We ran r2SCAN+rVV10 on GaBr2 (R3c) and found that its electron density of states mass is 6.9 m_e, its effective density of conduction states at 300 K is 4.6e+20 per cm³, its distance to the next conduction band is 0.00 eV, its hole mass is 2.3 m_e, its hole density of states mass is 1.9 m_e and its effective density of valence states at 300 K is 6.4e+19 per cm³.

When Ba2AsAt (R-3m) is calculated with r2SCAN+rVV10, the electron density of states mass is 1.1 m_e, the effective density of conduction states at 300 K is 2.9e+19 per cm³, the distance to the next conduction band is 1.57 eV, the hole mass is 4.3 m_e, the hole density of states mass is 8.4 m_e and the effective density of valence states at 300 K is 6.1e+20 per cm³.